Computed values

Compound & Symmetry & Theory & Result \\
\hline
magnesium cobalt phosphide (MgCo2P) & Pnma, orthorhombic & r2SCAN & mean Bader basin volume (Mg) 5.3 Å³; mean Bader basin volume (Co) 14.1 Å³; mean Bader basin volume (P) 16.4 Å³ \\
Na6Co(SO4)4·4H2O & P-1, triclinic & r²SCAN+U & mean Bader basin volume (Na) 8.6 Å³; mean Bader basin volume (Co) 9.4 Å³; mean Bader basin volume (H) 1.7 Å³; mean Bader basin volume (S) 3.4 Å³; mean Bader basin volume (O) 16.3 Å³ \\
indium iridium oxide (In2Ir2O7) & Fd-3m, cubic & r2SCAN & mean Bader basin volume (In) 12.1 Å³; mean Bader basin volume (Ir) 12.2 Å³; mean Bader basin volume (O) 11.0 Å³ \\
Rb3CaHg2F9 & P-3m1 & r2SCAN & mean Bader basin volume (Rb) 27.0 Å³; mean Bader basin volume (Ca) 11.2 Å³; mean Bader basin volume (Hg) 17.5 Å³; mean Bader basin volume (F) 16.4 Å³ \\
yttrium aluminum silicide (YAl2Si2) & P-3m1, trigonal & r2SCAN & mean Bader basin volume (Y) 16.2 Å³; mean Bader basin volume (Al) 8.3 Å³; mean Bader basin volume (Si) 33.6 Å³ \\
NaLiGe4O9 & Pca21, orthorhombic & r2SCAN & mean Bader basin volume (Na) 9.4 Å³; mean Bader basin volume (Li) 2.8 Å³; mean Bader basin volume (Ge) 7.1 Å³; mean Bader basin volume (O) 14.8 Å³ \\
AgCuF4 & I4/mcm & r²SCAN+U & mean Bader basin volume (Ag) 14.3 Å³; mean Bader basin volume (Cu) 9.7 Å³; mean Bader basin volume (F) 12.2 Å³ \\
Sc5HfZn6 & Cmmm & r2SCAN & mean Bader basin volume (Sc) 12.2 Å³; mean Bader basin volume (Hf) 18.1 Å³; mean Bader basin volume (Zn) 23.5 Å³ \\